First-principles data

HSE06 + spin-orbit coupling predicts that p-type conduction in MgIn2Se2S2 (No. 166) has a thermoelectric power (TEP) at 300 K with doping of 1e+18 per cubic centimetre of 675 μV/K, a thermoelectric power (TEP) at 300 K with doping of 1e+19 per cubic centimetre of 478 μV/K, a thermoelectric power (TEP) at 300 K with doping of 1e+20 per cubic centimetre of 289 μV/K and a thermoelectric power (TEP) at 300 K with doping of 1e+21 per cubic centimetre of 115 μV/K.